Crystal  Space group  Method  Result
Ag2CoV2S6  C2/m, #12  r2SCAN  magnetic transition temperature from mean-field theory (MFT) 520 K; Weiss temperature 516 K
MgNiF4  I41md  r2SCAN+U and HSE06  highest polar LO phonon frequency 590 cm-1
Sc6Ir5Sn  Immm  r2SCAN  distance between the nearest scandium and iridium atoms 2.77 Å; distance between the nearest scandium and tin atoms 2.89 Å
K5TiCl8  Cmmm, #65  r2SCAN+U+rVV10  mean Bader basin volume V_Bader of K 21.4 Å3; mean Bader basin volume V_Bader of Ti 9.6 Å3; mean Bader basin volume V_Bader of Cl 35.0 Å3